1. Cd2Mn3O8 (C2/m): DFT (r2SCAN) energy gap Eg of the r²SCAN calculation used as input to G₀W₀ 1.78 eV